DFT results

With r²SCAN, we obtain for Ga1 Ni6 Sn1 [No. 123] a slope of ln(magnetic moment) vs. ln(volume) of 1.64 and a bulk modulus of elasticity of 192 GPa.
Calculations on Al1 Au1 Fe2 [No. 139] with r²SCAN yield a slope of ln(magnetic moment) vs. ln(volume) of 0.57 and a bulk modulus of elasticity of 152 GPa.
Calculations on Ni1 Pd5 [No. 65] with r²SCAN yield a slope of ln(magnetic moment) vs. ln(volume) of 0.79 and a bulk modulus of elasticity of 184 GPa.
With r²SCAN, we obtain for Ba5 Ca2 [No. 139] a slope of ln(magnetic moment) vs. ln(volume) of 1.63 and a bulk modulus of elasticity of 9.2 GPa.